{"compound": "HfCoRhZn", "space_group": "F-43m", "method": "r2SCAN meta-GGA", "average net Bader charge per Hf atom [e]": 1.61, "average net Bader charge per Co atom [e]": -0.49, "average net Bader charge per Rh atom [e]": -1.24, "average net Bader charge per Zn atom [e]": 0.12}
{"compound": "Na4La2Br9", "space_group": "P-3c1, #165", "method": "r²SCAN+rVV10", "EFG tensor eigenvalue Vzz for La [×10²¹ V/m²]": -2.43, "EFG asymmetry parameter η at the La site": 0.00, "magnitude of e²qQ/h at the La site [MHz]": 12.1, "frequency of the uppermost La NQR line [MHz]": 2.59}
{"compound": "FePt2", "space_group": "Cmcm", "method": "r²SCAN + spin-orbit coupling", "net spin magnetization [T]": 1.06}
{"compound": "beta-Na2ThF6", "method": "r2SCAN meta-GGA", "hole effective mass mh* in the (001) plane [mₑ]": 5.0, "m*h,∥c [mₑ]": 3.1}
{"compound": "zinc selenide/magnesium sulfide heterojunction, pseudomorphic on ZnSe(001)", "method": "HSE06 + spin-orbit coupling", "conduction band discontinuity ΔEc (positive if higher in the second layer) [eV]": 0.579, "valence band discontinuity ΔEv (positive if higher in the first layer) [eV]": 1.637, "calculated band gap Eg of the first layer [eV]": 2.323, "calculated band gap Eg of the second layer [eV]": 4.539}
{"compound": "LiSrBi", "space_group": "Pnma", "system": "(100) surface, ending in half a plane of Sr over Li, Bi, Bi, Li, 2 Sr and Li, from the bulk band edges", "method": "HSE06 hybrid DFT", "E_vac − E_CBM [eV]": 0.76}
{"compound": "Li2HfTiRh2GeSi", "space_group": "R3m", "method": "r²SCANh", "total magnetic moment per atom [μB/atom]": 0.00}
{"compound": "BaSr3Mg8", "space_group": "P3m1, #156", "method": "r2SCAN meta-GGA", "Fermi-level DOS projected onto Ba 5d orbitals (per eV per Ba atom)": 1.25, "Fermi-level DOS projected onto Sr 4d orbitals (per eV per Sr atom)": 1.02}
{"compound": "Pt11In5", "space_group": "P2/m, #10", "method": "r2SCAN meta-GGA", "calculated band gap with SOC [eV]": 0.00}
{"compound": "EuO (europous oxide)", "space_group": "Fm-3m, #225", "observed": "bulk modulus = 97 GPa (halite, 298 K, isothermal, K' fixed at 4)", "method": "vdW-DF2", "compression modulus [GPa]": 89}
{"compound": "In6PuO12", "space_group": "R-3", "method": "r²SCAN+U", "Pu spin moment magnitude (with SOC) [μ_B]": 1.96, "spin contribution to the total magnetic moment with SOC [μB per formula unit]": 1.89}
{"compound": "VBO4", "space_group": "P-1, #2", "method": "r²SCAN shifted to the HSE06 gap", "long-wavelength limit of the optical refractive index n∞": 2.01, "electronic dielectric constant": 4.04, "refractive index at a wavelength of 589 nm": 2.08, "long-wavelength birefringence": 0.042, "birefringence at a wavelength of 589 nm": 0.049, "reciprocal dispersive power": 20}
{"compound": "Ag2ZnGeSSe3", "space_group": "Cm, #8", "method": "LMBJ", "remark": "doubtful", "directional harmonic mean hole mass ⟨1/mh*⟩⁻¹ [mₑ]": 0.480}
{"compound": "HfSn3O8", "space_group": "P2, #3", "system": "at 6 gigapascals", "method": "DFT (PBEsol)", "volume [Å³ per atom]": 11.6}
{"compound": "Ba2MgWN4", "space_group": "Pmmn", "method": "r2SCAN meta-GGA", "remark": "elastically unstable", "density [g/cm³]": 6.24}
{"compound": "MgAl2Si2", "space_group": "P-3m1, #164", "system": "(0001) face, terminated by a half-occupied layer of Mg, with Si beneath", "method": "r2SCAN meta-GGA", "surface energy γ [J/m2]": 0.69}
{"compound": "CsLaS2", "space_group": "R-3m, #166", "method": "HSE06 hybrid DFT", "electronic dielectric constant": 4.32, "optical index n": 2.08, "n_max − n_min": 0.143, "sub-gap reflectivity R": 0.123, "electronic polarizability volume [Å³ per formula unit]": 16.2}
{"compound": "LaGeSe3", "space_group": "P21/c, #14", "method": "r²SCAN+rVV10", "formation energy relative to the convex hull [meV per atom]": 2, "cohesive energy per atom [eV/atom]": 4.62, "density [g/cm³]": 5.61}
{"compound": "Fd-3m HfMo2(110) on P-6m2 NbN(10-10)", "method": "r²SCAN+rVV10", "interfacial work of separation [J/m2]": 4.04, "minimum atom–atom distance between film and substrate [Å]": 1.99, "junction contact potential [eV]": -1.40}
{"compound": "Pb2SiGe2", "space_group": "Cm, #8", "system": "-1% axial strain in the [100] direction", "method": "DFT (PBEsol)", "energy relative to the unstrained structure [meV per atom]": 0.688, "tension-positive uniaxial stress [GPa]": -0.715}
{"compound": "Ba2Cu(PO4)2", "space_group": "C2/m, #12", "method": "r²SCAN+U", "EFG tensor eigenvalue Vzz for Ba [×10²¹ V/m²]": -5.58, "EFG asymmetry parameter η at the Ba site": 0.47, "magnitude of e²qQ/h at the Ba site [MHz]": 31.8, "frequency of the uppermost Ba NQR line [MHz]": 16.5, "EFG tensor eigenvalue Vzz for Cu [×10²¹ V/m²]": -8.80, "EFG asymmetry parameter η at the Cu site": 0.06}
{"compound": "C8H10N4Se2", "space_group": "C2/c, #15", "method": "r²SCAN + spin-orbit coupling", "spin splitting of the valence band [meV]": 0.00, "valence-band spin-splitting coefficient α [eV Å]": 0.00, "conduction band spin-splitting energy [meV]": 0.00, "spin-splitting strength α in the conduction band [eV Å]": 0.00}
{"compound": "Cs3RhClF5", "space_group": "Cm", "method": "DFT-LDA", "remark": "doubtful: it includes the strain energy of another functional's geometry", "formation energy from the elements [eV/atom]": -2.33}
{"compound": "Y3HfPt4PbBi3", "space_group": "P-43m, #215", "method": "r2SCAN meta-GGA", "volume [Å³ per atom]": 24.4}